Task: estimate the optB88-vdW result for SrHfN2 [P4/nmm].
Answer: conventional cell volume (8 atoms) 133.9 Å³

Q: What does DFT (PBE) give for AsTe [Fm-3m]?
A: The volume of the conventional unit cell (Z = 4) is 209.0 Å³ and the volume per atom is 26.12 Å³.